DFT results

Crystal & Symmetry & Method & Remark & Result \\
\hline
hexagonal InFeO₃ & - & r²SCAN+rVV10 & - & unit cell volume (Z = 2) 116.5 Å³ \\
HfC & P6₃/mmc & r²SCAN & - & unit cell volume 103.2 Å³; number of atoms in the cell 8 \\
AuCaSi & C2/m & r²SCAN & - & unit cell volume (12 atoms) 243.4 Å³ \\
Zn₃Ni₂Mg & P6/mmm & r²SCAN+rVV10 & - & unit cell volume 83.85 Å³; number of formula units Z 1; volume per atom 13.98 Å³ \\
WTa₄ & R3̄m & r²SCAN+SOC & - & unit cell volume (hexagonal axes, 15 atoms) 263.1 Å³ \\
Sn₂Cu₂YBa & P3̄m1 & AM05 & - & unit cell volume (Z = 1) 148.3 Å³; volume per atom 24.72 Å³ \\
monoclinic ZrO2 & P21/c & HSE & - & unit cell volume (12 atoms) 140.5 Å³ \\
NbAlO₄ & C2/c & GGA-PBEsol & - & unit cell volume 225.4 Å³; number of formula units Z 4 \\
Sn₂BiScBa₂O₉ & Cmmm & r²SCAN & - & unit cell volume (Z = 2) 416.5 Å³; volume per atom 13.88 Å³ \\
WZrN₂ & R3̄m & GGA-PBE & - & unit cell volume (hexagonal axes) 133.1 Å³; number of formula units Z 3; volume per atom 11.09 Å³ \\
NiCoFe & I4mm & SevenNet-0 (machine-learned potential) & doubtful: it relaxed to a cell whose proportions differ from the given one's by over 8% & unit cell volume 65.37 Å³; number of formula units Z 2 \\
AlCu₂Ti & Fm3̄m & LDA & - & unit cell volume 205.6 Å³; number of formula units Z 4 \\
As₂SO₂ & C2 & SevenNet-l3i5+D3(BJ) (machine-learned potential) & - & unit cell volume (Z = 2) 190.8 Å³ \\
Al₂SbBi & P4̄m2 & r²SCAN0 & - & unit cell volume (4 atoms) 120.6 Å³; volume per atom 30.15 Å³ \\
PdZnLa₂O₆ & P2₁/c & GGA-PBE & - & unit cell volume (20 atoms) 257.0 Å³ \\
CuPb₂S₃ & Immm & SevenNet-l3i5 (machine-learned potential) & - & unit cell volume (Z = 2) 282.6 Å³ \\
InCu₄Mg & F4̄3m & GGA-PBEsol & - & unit cell volume (24 atoms) 337.4 Å³ \\
Ge₅SnS₅Te & P3m1 & GGA-PBEsol & - & unit cell volume 266.6 Å³; number of atoms in the cell 12; volume per atom 22.21 Å³ \\
Cu₈Ag & R3̄ & EAM (force field) & - & unit cell volume (hexagonal axes) 339.2 Å³; number of atoms in the cell 27; volume per atom 12.56 Å³ \\
NaZnHCl2 & Pmmm & GGA-PBEsol & - & unit cell volume (5 atoms) 83.84 Å³ \\
ZrSiTe & P4/nmm & r²SCAN+rVV10 & - & unit cell volume (Z = 2) 134.2 Å³; volume per atom 22.36 Å³ \\
VAsBr & Cmmm & GGA-PBEsol & - & unit cell volume (Z = 4) 248.6 Å³ \\
ZnPSeS₂ & C2/m & r²SCAN+D4 & - & unit cell volume (Z = 4) 422.4 Å³ \\
YVZr2 & P3m1 & MACE-MPA-0 (machine-learned potential) & - & unit cell volume (Z = 3) 272.3 Å³ \\
Li₃BN₂ & P3̄m1 & r²SCAN & - & unit cell volume 71.82 Å³; number of atoms in the cell 6 \\
β-Sn₃N₄ & - & GGA-PBEsol & - & unit cell volume (14 atoms) 232.0 Å³; volume per atom 16.57 Å³ \\
SnTi₅ & P6̄2m & r²SCAN & - & unit cell volume 107.2 Å³; number of atoms in the cell 6; volume per atom 17.86 Å³ \\
Pt₅Ni₇ & P1 & r²SCAN & - & unit cell volume 154.3 Å³; number of atoms in the cell 12 \\
MgMnP & P4/nmm & GGA-PBEsol & - & unit cell volume (6 atoms) 84.37 Å³ \\
Fe₂PbKO₃F₃ & R32 & r²SCAN+U & - & unit cell volume (hexagonal axes, Z = 3) 385.2 Å³ \\
SnGa₂ZnN₄ & Pm & HISS & - & unit cell volume (8 atoms) 97.23 Å³ \\
CdAg₂GeTe₄ & I4̄ & HSE & - & unit cell volume 519.6 Å³; number of atoms in the cell 16 \\